Simulation summary

[PBEsol] CeSmN₂ (R3̄m), isolated O impurity: heat of solution of O on N's site = -6.25 eV, heat of solution of O on N's site at saturation = -0.06 eV, change of volume by one atom of O on N's site = -2.1 Å³